Calculated properties

formula; space group; system; theory; remark; result; measured
Cu₇BaK₃S₆; C2/m, No. 12; -; r2SCAN meta-GGA; -; "average Bader volume of K 20.8 Å³; average Bader volume of Ba 26.6 Å³; average Bader volume of Cu 14.5 Å³; average Bader volume of S 28.8 Å³"; -
Li5Ni3Co2O10; P-1; -; r²SCAN+U; -; electron band mass 2.70 m_0; -
RuPrBa₂O₆; C2/m, No. 12; -; r2SCAN meta-GGA; -; "average on-site force constant of Ba 78 N/m; average on-site force constant of Pr 240 N/m; average on-site force constant of Ru 534 N/m; average on-site force constant of O 156 N/m"; -
SnCdF₆; R-3, No. 148; -; r2SCAN meta-GGA; -; "convex hull distance ΔE_hull 0.0 meV/atom; atomization energy per atom 3.85 eV/atom; density ρ 4.78 g/cm^3; formation energy per atom including spin-orbit coupling -2.643 eV/atom"; -
Sc₂YN₃; P-3m1, No. 164; -; Boltzmann equation in the hybrid HSE06; -; "relative weight of the Wigner coherence term in κ_lat at 300 K (BTE with the HSE06 hybrid functional) 2.70 %; highest-to-lowest directional ratio of lattice thermal conductivity κl at 300 K obtained by solving the BTE with HSE06 1.11; lattice contribution to the thermal conductivity at 300 K, minimized over direction (Boltzmann equation, HSE06 hybrid functional) 15.06 W/mK; mean relative phonon linewidth at 300 K (HSE06) 1.7 %; average lattice thermal conductivity at 300 K from the Boltzmann transport equation (HSE06) 16.20 W/mK"; -
Fm-3m CaS (100)/I-42d ZnSnAs₂ (100) stack; -; -; r²SCAN+rVV10; -; "work of separation W_sep 0.708 J m-2; shortest nearest-neighbor distance across the interface 2.67 angstrom; interfacial dipole -1.14 eV"; -
ordered Ga₀.₅Al₀.₅P; P6₃mc, No. 186; carriers: holes; full matrix elements in PBEsol, on HSE06's bands; -; hole mobility calculated with full matrix elements 140 cm²/Vs; -
Al₃Ga₂O₈; C2/m, No. 12; biaxial ε∥ = -2%, (010) plane; DFT (PBEsol); -; volume 9.5 Å3/atom; -
orthorhombic perovskite VCaO₃; -; -; r²SCAN+U+rVV10; -; calculated min. direct gap 0.48 eV; -
MgAgEu₂; Amm2, No. 38; -; SevenNet-l3i5 (machine-learned potential); doubtful: it relaxed to a cell whose proportions differ from the given one's by over 8%; enthalpy of formation -0.19 eV/atom; -
MnCaRbI₅; C2/c, No. 15; -; r²SCAN+U+rVV10; -; enthalpy of formation -1.40 eV/atom; -
Pnma SrZrO3(010) on C2/m Al2O3(100); -; -; r²SCAN+rVV10; -; "work of separation W_sep 2.01 J m-2; shortest nearest-neighbor distance across the interface 1.93 angstrom; interfacial dipole -1.25 eV"; -
amorphous SbSe₃; -; -; r²SCAN+rVV10; a learned potential made the glass; "CN_avg 2.39; formation energy relative to the pure elements -0.0689 eV/atom"; -
Al₅AgTaTi; P4/mmm, No. 123; -; HSE06 hybrid DFT; doubtful: it includes the strain energy of another functional's geometry; enthalpy of formation -0.18 eV/atom; -
Zr₃O₃N₂; Cmcm, No. 63; Ni_Zr center; r²SCAN, against HSE06's band edges; -; "donor depth below Ec 2.76 eV; acceptor level position above Ev 1.32 eV; depth of the defect's deepest level from the nearer band edge 1.85 eV"; -
Nb₈EuO₁₄; Pbam, No. 55; -; r2SCAN meta-GGA; -; "per-atom electron population of the occupied Eu(5d) states 0.7; mean energy of the filled europium 5d states measured from the Fermi level -5.80 eV; per-atom electron population of the occupied Eu(4f) states 6.9; mean energy of the filled europium 4f states measured from the Fermi level -0.22 eV; per-atom electron population of the occupied Nb(4d) states 3.1; mean energy of the filled niobium 4d states measured from the Fermi level -4.10 eV"; -
EuGe2-type calcium disilicide; -; -; r²SCAN with the coupling to phonons; -; γ (r2SCAN, with SOC correction if any) 1.34 mJ/(mol K²); -
Ca3Al2(SeO3)6; R-3c; at 300 K; r2SCAN meta-GGA; -; "median mean free path (MFP) of heat-conducting phonons 42 nm; median phonon group velocity (heat-carrying modes) 2.9 km s⁻¹; κ-weighted median phonon relaxation time 13 ps"; -
BiLiS₂; R-3m, No. 166; -; r2SCAN meta-GGA; -; ΔE(VB1–VB2) 0.96 eV; -
Sn₂CdBeP₄; I-4, No. 82; -; r2SCAN meta-GGA; -; "elastic constant C11 107 GPa; elastic constant C12 52.7 GPa; elastic constant C13 53.3 GPa; elastic constant C33 113 GPa; elastic constant C44 52.9 GPa; elastic constant C66 52.8 GPa"; -
grumiplucite (HgBi₂S₄); C2/m, No. 12; n-type carriers; HSE06 + spin-orbit coupling; -; "300 K Seebeck coefficient when doped to 1e+18 carriers per cubic centimeter -364 μV/K; 300 K Seebeck coefficient when doped to 1e+19 carriers per cubic centimeter -180 μV/K; 300 K Seebeck coefficient when doped to 1e+20 carriers per cubic centimeter -69 μV/K"; -
Al₅W; P6₃22, No. 182; (0001)-oriented surface, WAl₂-terminated, with 3 Al beneath; r2SCAN meta-GGA; -; E_vac − EF 4.24 eV; -
RbNaCdSnS4; I-4; -; DFT (PBEsol); -; "min. optical phonon freq. at Γ (imag. as negative) 60.58 cm⁻¹; one-third of the trace of the high-frequency dielectric tensor 4.846; long-wavelength index of refraction (isotropic average) 2.201"; -
TcAg₂F₈; C2/m, No. 12; -; r²SCAN+rVV10; -; enthalpy of formation -1.84 eV/atom; -
CsCl-type InYb; -; -; r2SCAN meta-GGA; -; "ε″ (interband, 0.5 eV) 59; ε″ (interband, 0.75 eV) 56; ε″ (interband, 1 eV) 23; ε″ (interband, 1.25 eV) 21; ε″ (interband, 1.5 eV) 15; ε″ (interband, 2 eV) 19"; -
tetraberyllium boride; P4/nmm, No. 129; -; HSE06 hybrid DFT; -; "G (polycrystalline average) 161 GPa; isotropic Young's modulus 351 GPa; isotropic Poisson ratio ν 0.0884; elastic tensor component C11 389 GPa; elastic tensor component C12 -12.2 GPa; elastic tensor component C13 50.3 GPa"; shear modulus 135 GPa (ceramic, contains BeO and BeB2 impurities, some porosity), Poisson's ratio 0.094 (ceramic, 1.5% voids)
MnCeNaS₃; Pnma, No. 62; -; r2SCAN meta-GGA; -; volume 22.9 Å3/atom; -
F-43m ZnSe (100) on a F-43m AlAs (100) substrate, lattice match 2; -; -; HSE06 hybrid DFT; -; Ev(ZnSe) - Ev(AlAs) -0.17 eV; the interface of ZnSe with AlAs: valence band offset 0.4 eV (AlAs's edge is the higher)
fresnoite-type Na₂VO₈P₂; -; -; HSE06 hybrid DFT; -; "high-frequency dielectric constant 2.53; real part of the refractive index 1.59; birefringence 0.060; normal-incidence reflectance below the band gap 0.052; optical polarizability 13.4 Å³ per formula unit"; -
Mn6CoRh; P4/mmm; -; r2SCAN meta-GGA; -; "mean Bader charge on manganese atoms 0.29 e; mean Bader charge on cobalt atoms -0.60 e; mean Bader charge on rhodium atoms -1.16 e"; -
Sn₂AlAu₅; C2/m, No. 12; -; r2SCAN meta-GGA; -; DOS at EF 0.32 per eV per atom; -
NpNaCsF₆; P-31c, No. 163; -; r²SCAN+U; -; "average Bader volume of Cs 38.4 Å³; average Bader volume of Na 8.3 Å³; average Bader volume of Np 17.2 Å³; average Bader volume of F 18.9 Å³"; -